Ba3SrPt2O9 [P-3m1] / r2SCAN / log-log slope of magnetic moment versus volume: 0.06 / bulk modulus B: 117 GPa
Ca2PdP [P21/m] / r2SCAN / volume: 22.9 A^3/atom